trigonal TiCrMo2C2N2 (P-3m1) by r²SCAN → unit-cell volume (16 atoms) 155.3 Å³, volume per atom 9.706 Å³
monoclinic Ba5Nb2O10 (C2) by BEEF-vdW → unit-cell volume (Z = 2) 591.6 Å³